| crystal | symmetry | case | functional | remark | result |
|---|---|---|---|---|---|
| Hf3TiN | C2/m, monoclinic | - | DFT-r2SCAN | - | N quadrupolar coupling constant C_Q (absolute value) 0.224 MHz; highest zero-field quadrupole resonance frequency of the N nuclei 0.189 MHz |
| Li3RhH4 | Cmcm, orthorhombic | - | DD-r2SCANH | - | calculated maximum gap around the Fermi energy 0.905 eV; calculated HOMO-LUMO gap 0.905 eV |
| R-3c LaAlO3(0001) on P63/mmc WS2(0001) | - | - | r2SCAN+rVV10 with HSE06 band edges | - | valence band offset of LaAlO3 with respect to WS2 -1.86 eV; conduction band offset of LaAlO3 with respect to WS2 1.88 eV |
| Ba4Pt2Br | R-3m, rhombohedral | - | r2SCAN+rVV10 | - | N(E_F) with SOC 0.46 per eV per atom |
| Mg2CdSeS2 | Cmc21 | (100) surface, ending in CdSe over MgS, from the bulk band edges | r2SCAN+rVV10 | - | surface ionisation energy 6.83 eV |
| Y2MnSnO6 | R3, rhombohedral | - | r2SCAN+U | - | root mean square atomic displacement (Y, ∥ c, 298 K) 0.076 Å; u_rms of Y perpendicular to c at 298 K 0.068 Å; root mean square atomic displacement (Mn, ∥ c, 298 K) 0.086 Å; u_rms of Mn perpendicular to c at 298 K 0.076 Å; root mean square atomic displacement (Sn, ∥ c, 298 K) 0.066 Å; u_rms of Sn perpendicular to c at 298 K 0.060 Å |
| SrFe2Al10 | Cmcm, orthorhombic | - | DFT-r2SCAN | - | volume 16.1 A^3/atom |
| CsOsF6 | R-3, rhombohedral | -1.5% uniaxial strain parallel to [1-100] | r2SCAN+D3(BJ)-ATM | - | volume 17.3 A^3/atom |
| Cs4PuF7 | C2/m | - | r2SCAN+U | - | spin splitting between the valence band edges 3.30 eV; opposite-spin conduction band edge above the CBM 0.22 eV |
| Ba3Ca2Si2N6 | C2/c, monoclinic | Cr_Ca defect | r2SCAN with HSE06 band edges | further charges may be stable | acceptor level (0/−) above E_v 2.43 eV; acceptor level (0/−) below E_c 0.20 eV |
| PtSnSe4 | P2/m | electrons | HSE06+SOC | - | peak relaxation-time-normalized power factor at 300 K 31 ×10¹⁰ W/(m K² s); peak relaxation-time-normalized power factor at 600 K 65 ×10¹⁰ W/(m K² s); peak relaxation-time-normalized power factor at 900 K 92 ×10¹⁰ W/(m K² s) |
| Pb4SnSe2Te3 | R3m, rhombohedral | external pressure of 2 GPa | DFT-HSE06 | - | volume 30.6 A^3/atom |